DFT results

Calculations on LaBr₃ (space group No. 148) with HSE06+D3 yield a cell volume (hexagonal axes, Z = 6) of 1004 Å³ and a volume per atom of 41.82 Å³.
Calculations on LaNiO₄ (space group No. 2) with DFT (PBEsol) yield a cell volume (6 atoms) of 76.64 Å³.
With r2SCAN meta-GGA, we obtain for TiNbAl₄ (space group No. 38) a cell volume (12 atoms) of 190.4 Å³.
Calculations on Au₂InGaSe₄ (space group No. 82) with HISS+SOC yield a cell volume of 407.7 Å³ and a number of formula units Z of 2.
Calculations on CaLa₅Zn₄ (space group No. 123) with r2SCAN meta-GGA yield a cell volume (Z = 1) of 293.7 Å³.
Calculations on Ga₄AlN₂As₃ (space group No. 160) with r2SCAN meta-GGA yield a cell volume (hexagonal axes) of 531.6 Å³, a number of formula units Z of 3 and a volume per atom of 17.72 Å³.
With r2SCAN meta-GGA, we obtain for Nb₅W₄Cr (space group No. 123) a cell volume (10 atoms) of 164.3 Å³ and a volume per atom of 16.43 Å³.
Calculations on Hf₄InGaN₂ (space group No. 187) with SevenNet-0 (machine-learned potential) yield a cell volume of 131.0 Å³, a number of atoms in the cell of 8 and a volume per atom of 16.37 Å³.
With vdW-DF2, we obtain for MgCdSe₂ (space group No. 156) a cell volume of 121.8 Å³, a number of formula units Z of 1 and a volume per atom of 30.46 Å³.
With r2SCAN+U, we obtain for Sr2CrO4Cl (space group Pbcm) a cell volume of 556.5 Å³ and a number of atoms in the cell of 32.
Calculations on Rb₂TeBrF₆ (space group No. 225) with r2SCAN meta-GGA yield a cell volume (Z = 4) of 955.5 Å³.
Calculations on Hf₃Ta₅Si₈ (space group No. 6) with PET-MAD-S 1.6 (machine-learned potential) yield a cell volume (16 atoms) of 250.4 Å³.
Calculations on FeSi35C36 (space group P3m1) with r2SCAN meta-GGA yield a cell volume of 747.4 Å³ and a number of formula units Z of 1.
With r2SCAN meta-GGA, we obtain for AgAuSnO₂ (space group No. 15) a cell volume (20 atoms) of 338.3 Å³.
Calculations on Ti (space group Im-3m) with r2SCAN meta-GGA yield a cell volume of 34.41 Å³ and a number of atoms in the cell of 2.
Calculations on Y₃CuO (space group No. 63) with DFT (PBEsol) yield a cell volume of 392.5 Å³ and a number of atoms in the cell of 20.
Calculations on Pt₃In₂Bi (space group No. 63) with r2SCAN meta-GGA yield a cell volume (24 atoms) of 505.9 Å³ and a volume per atom of 21.08 Å³.
With PET-OMat-S (machine-learned potential), we obtain for Hf₃ZrCN₃ (space group No. 221) a cell volume of 95.97 Å³ and a number of formula units Z of 1.
Calculations on Zr₄VN₅ (space group No. 166) with DFT (PBEsol) yield a cell volume (hexagonal axes) of 334.1 Å³, a number of formula units Z of 3 and a volume per atom of 11.14 Å³.
With PET-OMat-S (machine-learned potential), we obtain for La₃Ru₂Ge₃ (space group No. 12) a cell volume of 379.3 Å³ and a number of atoms in the cell of 16.
With r2SCAN meta-GGA, we obtain for AgCuAl2 (space group Pmm2) a cell volume (4 atoms) of 58.84 Å³.
Calculations on La2PtTe (space group R-3m) with DFT (PBEsol) yield a cell volume (hexagonal axes) of 357.8 Å³ and a number of formula units Z of 3.
Calculations on NaTiF₅ (space group No. 15) with r2SCAN meta-GGA yield a cell volume (28 atoms) of 405.2 Å³.
Calculations on PuMg₂Si₂ (space group No. 139) with DFT (PBE) yield a cell volume (10 atoms) of 203.1 Å³.
With r2SCAN meta-GGA, we obtain for Chevrel-phase Mo₃Se₄ a cell volume (hexagonal axes, 42 atoms) of 934.1 Å³.
Calculations on RbTlV₂O₆ (space group No. 15) with r2SCAN meta-GGA yield a cell volume (40 atoms) of 731.2 Å³ and a volume per atom of 18.28 Å³.
With r2SCAN+rVV10, we obtain for CsCaSbI₆ (space group No. 149) a cell volume (Z = 1) of 443.8 Å³ and a volume per atom of 49.31 Å³.
Calculations on PbGeO₂ (space group No. 62) with rev-vdW-DF2 yield a cell volume of 274.2 Å³ and a number of atoms in the cell of 16.
Calculations on Cd₄SrO₅ (space group No. 87) with PET-MAD-S 1.6 (machine-learned potential) yield a cell volume of 275.4 Å³ and a number of atoms in the cell of 20.
Calculations on HfZrSi₂ (space group No. 26) with MACE-MPA-0 (machine-learned potential) yield a cell volume of 138.4 Å³ and a number of formula units Z of 2.
With r2SCAN+rVV10, we obtain for LaNd₃Ge₂S₂ (space group No. 139) a cell volume (16 atoms) of 421.4 Å³.
Calculations on C15 CaNi2 (space group Fd-3m) with optPBE-vdW yield a cell volume of 374.9 Å³ and a number of formula units Z of 8.